{"formula": "V2SiTe4", "sg": "P2_1/c, monoclinic", "xc": "r2SCAN+rVV10", "formation energy [eV per atom]": -0.41}
{"formula": "ordered Cd0.25Zn0.75Te", "sg": "P-4m2, tetragonal", "xc": "r2SCAN meta-GGA", "formation energy [eV per atom]": -0.56}
{"formula": "MoAlGe", "sg": "P3_212, trigonal", "xc": "r2SCAN meta-GGA", "formation energy [eV per atom]": -0.27}
{"formula": "CdAs2O6", "sg": "P-31m, trigonal", "xc": "r2SCAN meta-GGA", "formation energy [eV per atom]": -1.41}
{"formula": "BaCa2CuF8", "sg": "P-1", "xc": "r2SCAN+U", "formation energy [eV per atom]": -3.58}
{"formula": "Pb2RuCl8", "sg": "C2/m", "xc": "r2SCAN+rVV10", "formation energy [eV per atom]": -1.11}
{"formula": "Ti2PtRuSi2", "sg": "Pmn2_1, orthorhombic", "xc": "GGA-PBEsol", "formation energy [eV per atom]": -0.97}
{"formula": "ZrTi2Nb6", "sg": "C2/m, monoclinic", "xc": "r2SCAN meta-GGA", "formation energy [eV per atom]": 0.06}